BaCo2O8P2 (space group R-3, #148) / r2SCAN meta-GGA / E_f -2.3 eV per atom
SeTeW (space group Pm, #6) / r2SCAN+rVV10 / calculated density 9.09 g cm⁻³ / energy relative to competing phases 38 meV per atom / cohesion energy 4.83 eV per atom
Cs2I6SbTl (space group C2/m, #12) / HSE06 hybrid DFT / calculated direct gap E_g^dir 1.56 eV
Be(N3)Cl (space group P21/m) / r2SCAN+rVV10 / calculated direct gap E_g^dir 4.28 eV